Computed values

tetragonal Mg1 Rh1 Sn2 Sr1 (P4/nmm, no. 129) by DFT (r2SCAN) -> Rh 4d electron count per atom (filled states) 8.6, occupied Rh 4d band centre relative to EF -2.28 eV, Sn 5s electron count per atom (filled states) 1.6, occupied Sn 5s band centre relative to EF -7.46 eV, Sn 5p electron count per atom (filled states) 3.3, occupied Sn 5p band centre relative to EF -2.35 eV
tetragonal Ag6 In1 Sb1 (P4/mmm, no. 123), neutral antimony vacancy, 32-atom cell, from the pure elements by DFT (r2SCAN) -> ΔEf 0.7 eV